Computed values

formula  space group  theory  result
GeTa2O6  Pnma  r2SCAN  conventional cell volume 490.0 Å³; number of atoms in the cell 36
cubic aluminum antimonide  Pa-3  PBE  conventional cell volume (Z = 8) 439.2 Å³; volume per atom 27.45 Å³
tetragonal In<sub>4</sub>P<sub>2</sub>BiSb  P-4m2  MS0  conventional cell volume 246.7 Å³; number of atoms in the cell 8
CuAu-ordered GaInP<sub>2</sub>  P-4m2  PET-OMat-S (machine-learned potential)  conventional cell volume 94.24 Å³; number of atoms in the cell 4